| Compound | Space group | Functional | Result |
|---|---|---|---|
| fluorite-type AuIn$_2$ | - | DFT (PBEsol) | volume of the conventional unit cell (Z = 4) 279.6 Å³ |
| rhombohedral TiMoC$_2$ | R3m, #160 | r2SCAN meta-GGA | cell volume V (hexagonal axes) 123.1 Å³; number of formula units Z 3; volume per atom 10.26 Å³ |